crystal  space group  theory  remark  total magnetic moment per formula unit [μB]
Pb3V2Ge4O14  P321  r2SCAN  another spin order may be lower  4.00
Mn5Ge  P-1, #2  r2SCAN  -  0.00
Cu15Te8  P3m1  r2SCAN+rVV10  -  0.00
NaErP2S6  P-1  r2SCAN+rVV10  4f moments left out  0.00
RuNi4Zr  F-43m, #216  PBEsol  -  1.97
Fe2Ba3O6  P2_1/c, #14  r2SCAN+U  -  0.00
OsCdMg2O6  R3, #146  r2SCAN  -  2.0
W6O15N  P2/m, #10  r2SCAN  the magnetic order is undecided  0.25
Ga3Zr5Sc  P6_3/mcm, #193  r2SCAN  -  1.21
Pt6Fe5Ge  Immm, #71  r2SCAN  -  17.77
AlNiRbF6  Imma, #74  PBE+U  -  0.00
YNb2O6  C2/m  r2SCAN  -  0.00
Pd12Pt3Fe  P4/mmm, #123  SOGGA11  -  5.35
CuC4H4O4·H2O  Pmn2_1, #31  r2SCAN+U+rVV10  the magnetic order is undecided  1.00
AgTi  Pm-3m, #221  HSE06  another spin order may be lower  1.36
BeMgSiO4  Pnma, #62  r2SCAN  -  0.00
W3Nb2Ta2As2  I4/mmm, #139  r2SCAN  -  0.00
Zn4NaP3  P4/mmm, #123  r2SCAN+rVV10  -  0.00
MnLiAs2O7  C2, #5  r2SCAN  -  0.00
VS2  R-3m, #166  rVV10  -  0.54
K2GeH6  Fm-3m, #225  r2SCAN+rVV10  -  0.00
1T-CrTe2  P-3m1  r2SCAN+rVV10  -  2.59
Na21Sr2O(CN2)11(NH2)  P1, #1  r2SCAN+rVV10  -  0.00
GaInHgS4  I-4, #82  r2SCAN  -  0.00